Computed values

r²SCAN run on orthorhombic GaPd4Sc2Si (space group Amm2) finished: reflectance (450 nm) = 45 %, reflectance (550 nm) = 49 %, reflectance (633 nm) = 51 %, reflectance (650 nm) = 52 %
r²SCAN run on orthorhombic Ag6ZrSc (space group Pmm2) finished: reflectance (450 nm) = 43 %, reflectance (550 nm) = 52 %, reflectance (633 nm) = 57 %, reflectance (650 nm) = 57 %
r²SCAN run on hexagonal YNa2F6 (space group P-62m) finished: reflectance (450 nm) = 1 %, reflectance (550 nm) = 0.0 %, reflectance (633 nm) = 1 %, reflectance (650 nm) = 1 %
r²SCAN run on trigonal La2Sr (space group P-3m1) finished: reflectance (450 nm) = 60 %, reflectance (550 nm) = 62 %, reflectance (633 nm) = 63 %, reflectance (650 nm) = 63 %
r²SCAN run on La2Ru2Ga2C (space group C2/m) finished: reflectance (450 nm) = 48 %, reflectance (550 nm) = 47 %, reflectance (633 nm) = 47 %, reflectance (650 nm) = 47 %
r²SCAN run on orthorhombic Ga2NiMg (space group Cmcm) finished: reflectance (450 nm) = 52 %, reflectance (550 nm) = 53 %, reflectance (633 nm) = 53 %, reflectance (650 nm) = 55 %
r²SCAN run on ZrIrPtCu (space group Pmmm) finished: reflectance (450 nm) = 62 %, reflectance (550 nm) = 61 %, reflectance (633 nm) = 60 %, reflectance (650 nm) = 60 %
r²SCAN run on cubic Zn4Pt13La6 (space group Im-3m) finished: reflectance (450 nm) = 43 %, reflectance (550 nm) = 48 %, reflectance (633 nm) = 51 %, reflectance (650 nm) = 52 %
r²SCAN run on hexagonal Pd6YAs4 (space group P-6m2) finished: reflectance (450 nm) = 42 %, reflectance (550 nm) = 43 %, reflectance (633 nm) = 50 %, reflectance (650 nm) = 52 %
r2SCAN+rVV10 run on monoclinic IrBa4Br4 (space group C2/m) finished: reflectance (450 nm) = 25 %, reflectance (550 nm) = 21 %, reflectance (633 nm) = 18 %, reflectance (650 nm) = 17 %
r²SCAN run on LaCuAgSn2 (space group I-4m2) finished: reflectance (450 nm) = 51 %, reflectance (550 nm) = 51 %, reflectance (633 nm) = 51 %, reflectance (650 nm) = 50 %
r²SCAN run on tetragonal In3AgCa (space group I4mm) finished: reflectance (450 nm) = 67 %, reflectance (550 nm) = 63 %, reflectance (633 nm) = 63 %, reflectance (650 nm) = 64 %
r²SCAN run on tetragonal Pt2CaSi2 (space group P4/nmm) finished: reflectance (450 nm) = 46 %, reflectance (550 nm) = 61 %, reflectance (633 nm) = 62 %, reflectance (650 nm) = 64 %
r²SCAN run on Ta2W4Mo (space group R-3m) finished: reflectance (450 nm) = 52 %, reflectance (550 nm) = 56 %, reflectance (633 nm) = 58 %, reflectance (650 nm) = 59 %
r²SCAN run on tetragonal SnRh3La2Ge4 (space group P-4m2) finished: reflectance (450 nm) = 45 %, reflectance (550 nm) = 47 %, reflectance (633 nm) = 48 %, reflectance (650 nm) = 49 %
r2SCAN+rVV10 run on tetragonal Bi3SnAu4Ba2 (space group P-4m2) finished: reflectance (450 nm) = 48 %, reflectance (550 nm) = 53 %, reflectance (633 nm) = 55 %, reflectance (650 nm) = 55 %
r²SCAN run on trigonal Al2Pt2MgCa (space group P-3m1) finished: reflectance (450 nm) = 34 %, reflectance (550 nm) = 67 %, reflectance (633 nm) = 61 %, reflectance (650 nm) = 61 %
r²SCAN run on tetragonal Al4Ag (space group I4/m) finished: reflectance (450 nm) = 81 %, reflectance (550 nm) = 77 %, reflectance (633 nm) = 77 %, reflectance (650 nm) = 77 %
r²SCAN run on Au7Zn5 (space group C2/m) finished: reflectance (450 nm) = 66 %, reflectance (550 nm) = 71 %, reflectance (633 nm) = 76 %, reflectance (650 nm) = 77 %
r²SCAN run on rhombohedral Ni7Sc3B2 (space group R-3m) finished: reflectance (450 nm) = 50 %, reflectance (550 nm) = 60 %, reflectance (633 nm) = 60 %, reflectance (650 nm) = 59 %
r²SCAN run on hexagonal InPtRh (space group P6_3/mmc) finished: reflectance (450 nm) = 52 %, reflectance (550 nm) = 55 %, reflectance (633 nm) = 60 %, reflectance (650 nm) = 59 %
r2SCAN+rVV10 run on monoclinic Sc5PTe5 (space group C2/m) finished: reflectance (450 nm) = 36 %, reflectance (550 nm) = 35 %, reflectance (633 nm) = 32 %, reflectance (650 nm) = 32 %
r²SCAN run on orthorhombic Co5Nb (space group Cmmm) finished: reflectance (450 nm) = 63 %, reflectance (550 nm) = 63 %, reflectance (633 nm) = 62 %, reflectance (650 nm) = 62 %
r²SCAN run on tetragonal AlCoFe4 (space group P4/mmm) finished: reflectance (450 nm) = 51 %, reflectance (550 nm) = 52 %, reflectance (633 nm) = 55 %, reflectance (650 nm) = 56 %